Simulation summary

We ran r²SCAN+rVV10 on H10B2N2 (space group Pc) and found that its electron effective mass m_n* (density of states) is 2.3 m₀, its conduction band effective density of states N_c at 300 K is 8.8e+19 cm⁻³, its splitting between the lowest and second-lowest conduction bands is 0.14 eV, its effective hole mass is 2.5 m₀, its m*_DOS,h is 3.7 m₀ and its hole effective density of states (Nv) at 300 K is 1.8e+20 cm⁻³.